* KPdH2Cl8 in P-1: r2SCAN+rVV10 energy above hull 79 meV/atom, cohesive energy 2.53 eV/atom, density 2.59 g/cm³
* trigonal lithium cerium nitride (Li₂CeN₂) in No. 164, p-type conduction: r2SCAN with spin–orbit coupling (remark: The undoped crystal's own electrons and holes change the coefficient by 10 μV/K or more up to 10¹⁸ per cm³ at 900 K, and the second set's often at heavier doping and lower temperature too. Those values hang on the gap, and on giving electrons and holes the same relaxation time. r2SCAN usually makes a gap too narrow. HSE06 gives these bands a gap of 2.68 eV) highest power factor over relaxation time (300 K) 13 ×10¹⁰ W/(m K² s), highest power factor over relaxation time (600 K) 45 ×10¹⁰ W/(m K² s), highest power factor over relaxation time (900 K) 68 ×10¹⁰ W/(m K² s)
* K2NaMoF6 in Fm-3m: r2SCAN+U energy of formation -3.01 eV per atom
* vacancy-ordered double perovskite Rb2ZrCl6 in Fm-3m: r2SCAN and r2SCAN+rVV10 highest polar longitudinal frequency 355 cm-1
* tetragonal intermetallic MgCu₅In₂ in No. 123: DFT (r2SCAN) interband ε2 (0.5 eV) 34, interband ε2 (0.75 eV) 11, interband ε2 (1 eV) 4.6, interband ε2 (1.25 eV) 2.3, interband ε2 (1.5 eV) 1.6, interband ε2 (2 eV) 12
* monoclinic Mg₂GeSiN₄ in No. 7: hybrid DFT (HSE06) calculated band gap 4.91 eV
* LaHCl2 in R3m: DFT-LDA mean electron mass 3.20 electron masses
* CuAl2-type FeSn₂, [100]–[001] shear strain: +1.5%: WC net moment 0.51 μB per atom
* orthorhombic intermetallic ScCoSn₂ in No. 63: DFT (r2SCAN) states at Fermi level with spin-orbit coupling 0.39 per eV per atom
* BaYMnS4 in P-1: DFT (r2SCAN) (remark: Some of its fitted couplings may be false, so none of these values can be relied on) mean field temperature 145 K, Curie Weiss temperature -72 K
* rhombohedral thorium nitride (Th₃N₄) in No. 166, yttrium at the thorium position (Y(Th)) (4-fold site), substituted fraction x = 1/21: PET-OMat-S (machine-learned potential) substitution energy 1.11 eV
* monoclinic TlHPO₃ in No. 14: DFT (r2SCAN) field gradient Vzz (Tl) -7.00 ×10²¹ V/m², field gradient's asymmetry (Tl) 0.92, field gradient Vzz (H) 2.19 ×10²¹ V/m², field gradient's asymmetry (H) 0.14, quadrupole coupling size (H) 0.151 MHz, highest NQR line (H) 0.118 MHz
* Zn3BeS4 in P-43m: DFT (r2SCAN) volume 18.2 Å³ per atom
* orthorhombic lead bismuth indium sulfide (Pb₂BiInS₅) in No. 36: r2SCAN+rVV10 calculated smallest direct gap 1.891 eV
* orthorhombic intermetallic LaNi₃PtIn₆ in No. 38: SevenNet-0 (machine-learned potential) lowest optical phonon at the zone centre (negative if imaginary) 43.26 cm⁻¹
* tetragonal intermetallic ZrGaAl in No. 129: MACE-MPA-0 (machine-learned potential) lowest optical phonon at the zone centre (negative if imaginary) 77.78 cm⁻¹
* MnUO4 in Imma: r2SCAN+U magnetisation 0.74 T
* rhombohedral lanthanum cobalt hydride (LaCoH₆) in No. 166: PBEsol+DMFT largest lasting moment of a d shell in the paramagnet 0.000 μB, largest instantaneous moment of a d shell 1.205 μB
* rhombohedral strontium chromium oxide (Sr₃Cr₂O₈) in No. 166, (0001) surface plane, Sr termination above 3 O: DFT (r2SCAN) outer atoms move out from slab middle (Sr) -0.16 Å
* RuBr3 in P63/mcm: r2SCAN+rVV10 net moment 0.07 μB per atom
* monoclinic CeMoO₄Cl in No. 7: DFT (PBEsol) net moment 0.10 μB per atom
* TaRhCu4 in F-43m: DFT (r2SCAN) (remark: metallic, and in good metals electrons carry most of the heat) electronic thermal conductivity by Wiedemann Franz at 300 K 32 W/(m K), bulk over shear modulus 2.42, longitudinal sound speed 5.32 km/s, transverse sound speed 2.74 km/s, mean sound speed 3.07 km/s, Debye temperature 393 K, minimum lattice thermal conductivity 1.1 W/(m K)
* monoclinic Tl₃CeSb₂Te₆ in No. 12: r2SCAN+rVV10 nearest neighbours (Sb–Te) 3.07 Å, nearest neighbours (Ce–Te) 3.18 Å, nearest neighbours (Tl–Te) 3.37 Å
* BaRh2Sn in P63/mmc, (10-10) surface, 3.9 Å film: DFT (r2SCAN) surface energy 1.23 J/m²
* wurtz-kesterite Li₂ZnSnSe₄, aluminum at the tin position (Al(Sn)), growth conditions most conducive to defect formation: r2SCAN with HSE06 band edges formation energy with Fermi level in mid gap 0.28 eV
* orthorhombic calcium indium phosphide (Ca₃In₂P₄) in No. 58: DFT (r2SCAN) strongest infrared line 252 cm-1, strongest infrared line's intensity 1087 km/mol, total infrared intensity 5164 km/mol, highest polar longitudinal frequency 348 cm-1
* hexagonal strontium thorium tin carbide (Sr₂Th₃Sn₃C) in No. 193: DFT (r2SCAN) bulk modulus 62 GPa
* cubic titanium thallium tin carbide (Ti₆TlSnC₂) in No. 225: hybrid DFT (HSE06) density of states within about 0.4 eV of the Fermi level 0.553 states/eV per atom, shear modulus (Hill average) 68.75 GPa, Young's modulus (Hill average) 181.4 GPa, highest zone-centre vibration of the computed cell 640.6 cm⁻¹, energy of mixing from Ti3SnC and Ti3TlC in the Pm-3m structure -10.46 meV/atom, Poisson's ratio (Hill average) 0.319
* triclinic C₃₉H₃₁NO₄S in No. 1: r2SCAN+rVV10 shifted to the HSE06 gap refractive index at 589 nm (nearly perpendicular to the ab plane) 1.71, refractive index at 589 nm (at 7° from a) 1.92, refractive index at 589 nm (at 11° from b) 2.04
* rhombohedral graphite (C), uniaxial strain ε = -0.5% along [11-20]: r2SCAN+rVV10 reflectance at 589 nm 27.36 %, refractive index at 589 nm 2.533, extinction coefficient at 589 nm 1.211, refractive index at 193 nm 0.833, extinction coefficient at 193 nm 0.646 [experimental value: unstrained C (diamond, Fd-3m): refractive index = 2.4 (293 K)]
* monoclinic HfTi₂Ni₂Pd₂As₄ in No. 6, p-type conduction: HSE06 with spin–orbit coupling Seebeck coefficient at 600 K (doping 1e+18 per cm³) -9 μV/K, Seebeck coefficient at 600 K (doping 1e+19 per cm³) -8 μV/K, Seebeck coefficient at 600 K (doping 1e+20 per cm³) 5 μV/K, Seebeck coefficient at 600 K (doping 1e+21 per cm³) 56 μV/K
* monoclinic magnesium vanadium nitride (Mg₂VN₃) in No. 15: optB86b-vdW calculated band gap 0.49 eV